First-principles data

According to DFT-r2SCAN, tetragonal LiHfPd6 in P4/mmm has an electric field gradient V_zz at Li of 0.03 ×10²¹ V/m², an electric field gradient V_zz at Hf of -3.43 ×10²¹ V/m², a Hf-site field-gradient asymmetry parameter of 0.00, a magnitude of C_Q(Hf) of 280 MHz and a Hf NQR frequency ν_NQR (highest line) of 60.0 MHz.